Q: What does r²SCAN give for Hf3SnO8 [P2]?
A: The flatness of the minimum-surface-energy crystal shape is 1.1, the area fraction of the dominant facet family in the Wulff shape is 30 % and the equilibrium morphology sphericity is 0.93.